With r²SCAN, we obtain for Bi$_{4}$CrS$_{7}$ in C2/m an average volume per atom of 25 Å3/atom.
With r2SCAN+U, we obtain for Li$_{3}$Ag$_{3}$CuF$_{8}$ in C2/m a ΔH$_{f}$ of -2.1 eV/atom.
With r²SCAN, we obtain for YMg$_{2}$Al in P4/mmm an intensity reflection coefficient at 450 nm of 56 %, an intensity reflection coefficient at 550 nm of 55 %, an intensity reflection coefficient at 633 nm of 55 % and an intensity reflection coefficient at 650 nm of 55 %.
With r2SCAN with HSE06 band edges, we obtain for a selenium-for-phosphorus substitution in HgP$_{2}$ in Pna2$_{1}$ (at (0.01, 0.73, 0.15), Wyckoff 4a) an emission bandwidth at 300 K for hole capture by a center of charge -1 of 0.39 eV.
With r²SCAN, we obtain for NiRuIn$_{2}$ in P4/mmm an intensity reflection coefficient at 450 nm of 42 %, an intensity reflection coefficient at 550 nm of 47 %, an intensity reflection coefficient at 633 nm of 51 % and an intensity reflection coefficient at 650 nm of 53 %.
Calculations on Cs2MnSe2 in Ibam with r2SCAN+rVV10 yield a magnitude of C$_{Q}$(Mn) of 13.8 MHz, a highest pure quadrupole resonance frequency of manganese of 4.08 MHz, an electric field gradient (EFG) V$_{zz}$ at selenium nuclei of -5.58 ×10²¹ V/m² and a Se quadrupolar asymmetry parameter η$_{Q}$ of 0.15.
Calculations on Pt5Ge in C2/m with r²SCAN yield a color coordinate L* of 83, an a* value of 1, a yellowness (b*) of 4 and a CIE 1976 a,b chroma of 4.
Calculations on interstitial Ca in CaF2 in Fm-3m with r2SCAN with HSE06 band edges yield a ZPL for capture of a valence-band hole (initial charge state +1) of 8.08 eV, a lattice relaxation energy for hole capture by the +1 charge state of 1.01 eV, a mean phonon energy ħω for hole capture at q = +1 of 53 meV, a HR factor S, lower limit (h⁺ capture, charge state +1) of 19.2, a classical energy barrier for hole capture by multiphonon emission at charge +1 of 12.36 eV and a luminescence band maximum for radiative capture of a hole by the defect with charge +1 of 7.07 eV.